Computed values

sodalite-type Ca4Al6O12S (I-43m, #217)
functional: r²SCAN
energy above hull: 11 meV/atom
cohesive energy: 6.15 eV/atom
density: 2.47 g/cm³

Cs4Mn3F10 (I4/mmm, #139)
functional: r2SCAN+U
energy above hull: 1 meV/atom
density: 4.89 g/cm³

C12H14N2O10U (P-1, #2)
functional: r2SCAN+rVV10
energy above hull: 170 meV/atom
cohesive energy: 5.12 eV/atom
density: 2.36 g/cm³
formation energy with spin-orbit coupling: -0.777 eV/atom

Ba5PtSe4 (I4/mmm, #139)
functional: r2SCAN+rVV10
energy above hull: 42 meV/atom
cohesive energy: 4.85 eV/atom
density: 5.64 g/cm³
formation energy with spin-orbit coupling: -2.024 eV/atom

K2NpTa3O12 (R-3m, #166)
functional: r²SCAN
energy above hull: 76 meV/atom
cohesive energy: 6.40 eV/atom
density: 5.91 g/cm³
formation energy with spin-orbit coupling: -2.861 eV/atom

Rb2HgNpCl6 (R-3)
functional: r2SCAN+rVV10
energy above hull: 103 meV/atom
cohesive energy: 3.53 eV/atom
density: 4.07 g/cm³
formation energy with spin-orbit coupling: -2.002 eV/atom

SrP8N14 (Cmcm, #63)
functional: r²SCAN
energy above hull: 0.0 meV/atom
cohesive energy: 4.85 eV/atom
density: 3.27 g/cm³

KMgUBr6 (P-31c, #163)
functional: r2SCAN+U
energy above hull: 33 meV/atom
density: 4.00 g/cm³

C16H15NO3S (P-1, #2)
functional: r2SCAN+rVV10
energy above hull: 218 meV/atom
cohesive energy: 5.01 eV/atom
density: 1.50 g/cm³

ZrP2O6F2 (P-3m1, #164)
functional: r2SCAN+rVV10
energy above hull: 0.0 meV/atom
cohesive energy: 5.89 eV/atom
density: 3.24 g/cm³

Al3O3N (R-3m, #166)
functional: r²SCAN
energy above hull: 57 meV/atom
cohesive energy: 6.21 eV/atom
density: 3.74 g/cm³
lab value: Al3O3N (cubic, Fd-3m): density 3.78 g/cm³ (calculated from lattice parameter)

C17H26N2O9 (P1, #1)
functional: r2SCAN+rVV10
energy above hull: 171 meV/atom
cohesive energy: 4.64 eV/atom
density: 1.45 g/cm³